Calculated properties

[HSE06] orthorhombic La₂Cu₂O₅ in Pbam, vanadium-for-La substitution, site fraction 1/8: mean density of states in a window of roughly ±0.4 eV centred on E_F = 0.186 states/eV per atom
[r²SCAN] tetragonal Mg₈Ga in I4/mmm, Sn(Ga), site fraction 1/8: mean density of states in a window of roughly ±0.4 eV centred on E_F = 0.358 states/eV per atom